Simulation summary

At the r2SCAN meta-GGA level, TlMgBr3 (Cmcm) shows a cell volume V (20 atoms) of 576.4 Å³.

At the r2SCAN+rVV10 level, Mg2Be3Te5 (P2_1, #4) shows a cell volume V of 528.0 Å³ and a number of formula units Z of 2.